At the PBEsol level, RbNbO3 in R3m shows a volume of the unit cell (hexagonal axes) of 201.2 Å³ and a number of atoms in the cell of 15. According to optB86b-vdW, orthorhombic hexacarbonylchromium in Pnma has a unit cell volume of 773.2 Å³ and a number of atoms in the cell of 52. At the r²SCANh level, orthorhombic Cl3La2N in Ibam shows a cell volume (24 atoms) of 591.6 Å³ and a volume per atom of 24.65 Å³. At the mBEEF level, rhombohedral CsSbSn in R3m shows a cell volume V (hexagonal axes, 9 atoms) of 385.0 Å³. At the PBEsol level, trigonal BrCoO6Sr in P312 shows a unit-cell volume (Z = 1) of 111.8 Å³. At the PBE level, cubic CrRh2Zn in Fm-3m shows a conventional cell volume of 218.2 Å³ and a number of atoms in the cell of 16. At the optB88-vdW level, orthorhombic PdPtSn6Sr2 in Amm2 shows a cell volume V of 556.6 Å³, a number of atoms in the cell of 20 and a volume per atom of 27.83 Å³. According to MACE-MPA-0 (machine-learned potential), LaSeO in Cmce has a volume of the unit cell of 503.1 Å³ and a number of atoms in the cell of 24. According to PBEsol, V5Mo in Cmmm has a unit cell volume (Z = 2) of 159.9 Å³. According to r2SCAN, orthorhombic Ir3Mg2Zn3 in Amm2 has a unit-cell volume (Z = 2) of 237.7 Å³ and a volume per atom of 14.86 Å³. At the r2SCAN level, rhombohedral AlGe3Rh4 in R3 shows a cell volume V (hexagonal axes) of 338.6 Å³ and a number of atoms in the cell of 24. According to optB86b-vdW, ilmenite-type magnesium metagermanate has a volume of the unit cell (hexagonal axes) of 296.7 Å³, a number of atoms in the cell of 30 and a volume per atom of 9.890 Å³.